First-principles data

* amorphous Ge44As21Se35: r2SCAN+rVV10 (remark: a learned potential made the glass) gravimetric density 4.812 g/cc, modulus of elasticity in tension 35.281 GPa, average coordination number 3.090, bond length (mean) 2.461 Å, ΔE_f -0.042 eV/atom
* Au2CMoO6 [P-1]: r2SCAN+rVV10 volumetric mass density 7.18 g/cc, energy relative to competing phases 101 meV atom⁻¹, E_coh per atom 5.02 eV/atom
* ScMoSnN [P-6m2]: r²SCAN volumetric mass density 7.319 g/cc, nearest-neighbor distance averaged over all atoms 2.371 Å, lattice constant a 3.223 Å, lattice parameter c 13.80 Å, ⟨d_NN⟩ (Mo site, 3-fold coordination) 2.167 Å
* glassy Ge32Sb30Se19Te19: r2SCAN+rVV10 (remark: a learned potential made the glass) gravimetric density 5.489 g/cc, modulus of elasticity in tension 30.481 GPa, average coordination number 3.037, bond length (mean) 2.674 Å, ΔE_f 0.014 eV/atom
* amorphous In6Se67S27: r2SCAN+rVV10 (remark: a learned potential made the glass) specific mass 3.83 g/cc
* glassy SiO2-B2O3-ZnO-CaO (16.2 mol% ZnO, 15.6 mol% B2O3 and 5.8 mol% CaO, balance SiO2): r2SCAN+rVV10 (remark: a learned potential made the glass) gravimetric density 2.406 g/cc, modulus of elasticity in tension 48.523 GPa, average coordination number of the cations 3.788, bond length (mean) 1.666 Å, ΔE_f -2.711 eV/atom
* glassy Si0.59Al0.41OxNy (N/(N+O) = 0.22): r2SCAN+rVV10 (remark: a learned potential made the glass) gravimetric density 2.757 g/cc, modulus of elasticity in tension 125.718 GPa, average coordination number of the cations 4.148, bond length (mean) 1.732 Å, ΔE_f -2.567 eV/atom
* GeS2Y3 [P-3m1]: r²SCAN volumetric mass density 4.89 g/cc, energy relative to competing phases 64 meV atom⁻¹, E_coh per atom 5.57 eV/atom, electronic density of states at the Fermi level N(E_F) 0.29 per eV per atom
* IrOs3Y2 [R-3m]: r²SCAN volumetric mass density 14.53 g/cc, energy relative to competing phases 31 meV atom⁻¹, E_coh per atom 7.07 eV/atom, electronic density of states at the Fermi level N(E_F) 0.77 per eV per atom
* Co3IrMn2 [C2/m], no spin: r²SCAN volumetric mass density 12.23 g/cc, E_coh per atom 4.29 eV/atom, electronic density of states at the Fermi level N(E_F) 1.13 per eV per atom
* thiospinel CoNi2S4 [Fd-3m]: r²SCAN volumetric mass density 4.71 g/cc, energy relative to competing phases 38 meV atom⁻¹, E_coh per atom 4.18 eV/atom, electronic density of states at the Fermi level N(E_F) 0.39 per eV per atom
* Cr6Ge4Sn2Y [P6/mmm]: PBEsol volumetric mass density 7.98 g/cc, energy relative to competing phases 114 meV atom⁻¹, electronic density of states at the Fermi level N(E_F) 0.79 per eV per atom